{"compound": "Hf6Pb3C4", "space_group": "P63/mmc", "method": "GGA-PBEsol", "unit cell volume [Å³]": 444.6, "number of formula units Z": 2}
{"compound": "tetragonal CaHfV2O8", "space_group": "#119", "method": "r²SCAN", "volume of the unit cell (Z = 2) [Å³]": 299.0}
{"compound": "tetragonal Hg3ZnTe4", "space_group": "#121", "method": "PET-MAD-S 1.6 (machine-learned potential)", "volume of the conventional unit cell [Å³]": 537.1, "number of formula units Z": 2, "volume per atom [Å³]": 33.57}
{"compound": "CuPt-ordered GaAlAs2", "space_group": "#160", "method": "PET-OMAD-S+D3(BJ) (machine-learned potential)", "volume of the conventional unit cell (hexagonal axes) [Å³]": 265.7, "number of formula units Z": 3}
{"compound": "trigonal Cu2ClBr", "space_group": "#156", "method": "optB88-vdW", "volume of the unit cell [Å³]": 86.99, "number of formula units Z": 1}
{"compound": "monoclinic AgSnF8", "space_group": "#8", "method": "GGA-PBE", "volume of the unit cell (40 atoms) [Å³]": 732.8}
{"compound": "MnP-type PtSi", "method": "LDA", "unit cell volume [Å³]": 117.2, "number of formula units Z": 4}
{"compound": "monoclinic Cs2GaScO4", "space_group": "#10", "method": "GGA-PBEsol", "cell volume V [Å³]": 120.8, "number of formula units Z": 1}
{"compound": "cubic TiNb3Al12", "space_group": "#229", "method": "GGA-PBEsol", "unit-cell volume [Å³]": 498.8, "number of formula units Z": 2}
{"compound": "Sn2Pt2S6TeSe", "space_group": "Cm", "method": "PET-OMat-S+D3(BJ) (machine-learned potential)", "remark": "doubtful: it relaxed to a cell whose proportions differ from the given one's by over 8%", "unit cell volume (24 atoms) [Å³]": 510.9}
{"compound": "orthorhombic CsYCdSe3", "space_group": "#63", "method": "GGA-PBEsol", "unit cell volume (24 atoms) [Å³]": 733.7, "volume per atom [Å³]": 30.57}
{"compound": "tetragonal Sr2CuAl7", "space_group": "#115", "method": "r²SCAN+rVV10", "unit-cell volume (10 atoms) [Å³]": 211.7}
{"compound": "monoclinic SrPdPtBi2", "space_group": "#11", "method": "r²SCAN+rVV10", "unit cell volume [Å³]": 251.4, "number of atoms in the cell": 10}
{"compound": "YbHO2", "space_group": "P21/m", "method": "r²SCAN", "volume of the unit cell (Z = 2) [Å³]": 81.82}
{"compound": "tetragonal MgK2ZnH4F2", "space_group": "#139", "method": "LDA", "unit cell volume [Å³]": 237.4, "number of atoms in the cell": 20}
{"compound": "cubic Na2MoO4", "space_group": "#227", "method": "LDA", "unit cell volume (56 atoms) [Å³]": 706.7}
{"compound": "rutile SnO2", "space_group": "#136", "method": "PW91", "unit cell volume (6 atoms) [Å³]": 74.94}
{"compound": "orthorhombic RuIr2NbO8", "space_group": "#44", "method": "GGA-PBEsol", "unit-cell volume [Å³]": 260.9, "number of atoms in the cell": 24}
{"compound": "monoclinic Sr3Ca3Pb10", "space_group": "#5", "method": "GGA-PBEsol", "unit cell volume [Å³]": 986.9, "number of formula units Z": 2}
{"compound": "SnGe2SiSe7S", "space_group": "P1", "method": "PET-OMat-S (machine-learned potential)", "conventional cell volume [Å³]": 361.3, "number of formula units Z": 1}
{"compound": "CoPtNi", "space_group": "Imm2", "method": "PET-OMat-S (machine-learned potential)", "conventional cell volume (6 atoms) [Å³]": 75.41}
{"compound": "CoB2", "space_group": "P63/mmc", "method": "r²SCAN", "unit-cell volume [Å³]": 45.86, "number of formula units Z": 2, "volume per atom [Å³]": 7.644}
{"compound": "GaCoF6", "space_group": "R-3", "method": "PET-OMat-S (machine-learned potential)", "volume of the conventional unit cell (hexagonal axes) [Å³]": 299.5, "number of atoms in the cell": 24}
{"compound": "orthorhombic Rb2GeClBr3", "space_group": "#71", "method": "WC", "cell volume (14 atoms) [Å³]": 488.2, "volume per atom [Å³]": 34.87}